First-principles data

Formula	Space group	Theory	Magnetization allowing for noncollinear spins [T]	net moment per magnetic atom from an unconstrained noncollinear calculation [μB]
Ba2 Fe6 O11	No. 174	r2SCAN+U	0.00	0.00